Computed values

Q: What does r²SCAN give for monoclinic Ti₈GaSi₂ (titanium gallium silicide) (C2/m)?
A: The nearest neighbours (Ti–Si) is 2.58 Å, the nearest neighbours (Ti–Ti) is 2.65 Å and the nearest neighbours (Ti–Ga) is 2.69 Å.

Q: What does rVV10 give for cubic SnSe₂ (tin selenide) (Pa3̄) (remark: doubtful)?
A: The density of states within about 0.4 eV of the Fermi level is 0.502 states/eV per atom.

Task: estimate the HSE result for Na on Cd's site next to P on Te's site in zinc-blende CdTe (F-43m).
Answer: net spin moment (charge -1) 1 μB and net spin moment (charge -2) 0 μB

Q: What does Boltzmann equation in PET-MAD, on a structure that the potential relaxed and DFT didn't give for rhombohedral ZnInPSe (R3m) (temperature: 300)?
A: The mean lattice thermal conductivity at 300 K by the Boltzmann equation in a learned potential is 15.19 W/(m K), the lattice thermal conductivity in its best direction at 300 K by the Boltzmann equation in a learned potential is 15.87 W/(m K), the lattice thermal conductivity in its worst direction at 300 K by the Boltzmann equation in a learned potential is 13.85 W/(m K), the ratio of the best direction's lattice thermal conductivity to the worst's at 300 K by the Boltzmann equation in a learned potential is 1.15, the mean lattice thermal conductivity with one isotope of each element at 300 K by the Boltzmann equation in a learned potential is 15.81 W/(m K) and the mean width of the phonons, as a share of their frequency, at 300 K by the Boltzmann equation in a learned potential is 0.76 %.